We ran DFT-r2SCAN on BaGa2Si2O8 (space group C2/c) and found that its E_above_hull is 10 meV atom⁻¹, its cohesive energy per atom is 5.84 eV/atom and its mass per unit volume is 3.99 g cm⁻³.
We ran DFT-r2SCAN on LiLaOTe (space group P4/nmm) and found that its E_above_hull is 0.0 meV atom⁻¹, its cohesive energy per atom is 5.17 eV/atom, its mass per unit volume is 5.54 g cm⁻³ and its heat of formation with spin-orbit effects included is -2.508 eV/atom.
We ran r2SCAN+rVV10 on Cs2HgTcCl6 (space group R-3m) and found that its E_above_hull is 113 meV atom⁻¹, its cohesive energy per atom is 3.18 eV/atom, its mass per unit volume is 3.57 g cm⁻³ and its heat of formation with spin-orbit effects included is -1.493 eV/atom.
We ran r2SCAN+rVV10 on C13H14BrNO3S (space group P-1) and found that its E_above_hull is 202 meV atom⁻¹, its cohesive energy per atom is 4.81 eV/atom and its mass per unit volume is 1.76 g cm⁻³.
We ran r2SCAN+U on Nd2AlVO6 (space group P21/c) (remark: 4f levels left out) and found that its E_above_hull is 11 meV atom⁻¹, its mass per unit volume is 6.79 g cm⁻³ and its total mag. moment w/o 4f contribution is 0.00 μB per formula unit.
When Y2Ga3Al3(BO3)8 (space group P1) is calculated with DFT-r2SCAN, the E_above_hull is 5 meV atom⁻¹, the cohesive energy per atom is 6.47 eV/atom and the mass per unit volume is 4.19 g cm⁻³.
When YBiO3 (space group R3c) is calculated with DFT-r2SCAN, the E_above_hull is 65 meV atom⁻¹, the cohesive energy per atom is 5.52 eV/atom, the mass per unit volume is 7.23 g cm⁻³ and the heat of formation with spin-orbit effects included is -2.444 eV/atom.
We ran DFT-r2SCAN on CdC7H2O6·3H2O (space group P1) and found that its E_above_hull is 148 meV atom⁻¹, its cohesive energy per atom is 4.76 eV/atom and its mass per unit volume is 2.42 g cm⁻³.
When FrAm(PO4)2 (space group C2/m) is calculated with DFT-r2SCAN, the E_above_hull is 65 meV atom⁻¹, the mass per unit volume is 5.01 g cm⁻³ and the heat of formation with spin-orbit effects included is -2.486 eV/atom.
We ran DFT-r2SCAN on Mg2ScNpN4 (space group P2/m) and found that its E_above_hull is 51 meV atom⁻¹, its cohesive energy per atom is 5.32 eV/atom, its mass per unit volume is 6.74 g cm⁻³ and its heat of formation with spin-orbit effects included is -1.471 eV/atom.
When TlIF (space group P2_1/c) is calculated with r2SCAN+rVV10, the E_above_hull is 56 meV atom⁻¹, the cohesive energy per atom is 2.79 eV/atom, the mass per unit volume is 6.93 g cm⁻³ and the heat of formation with spin-orbit effects included is -1.167 eV/atom.
In experiments on Cu3In2(PO4)4 (P21/c), the density is 4.519 g/cm³ (monoclinic, calculated from X-ray cell). We ran DFT-r2SCAN on Cu3In2(PO4)4 (space group P2_1/c) and found that its E_above_hull is 2 meV atom⁻¹, its cohesive energy per atom is 4.97 eV/atom and its mass per unit volume is 4.49 g cm⁻³.